| Crystal | Space group | Functional | Static relative permittivity ε<sub>r</sub> screening a point charge |
|---|---|---|---|
| CuLa<sub>2</sub>S<sub>4</sub> | P2<sub>1</sub>/c | r2SCAN | 22.3 |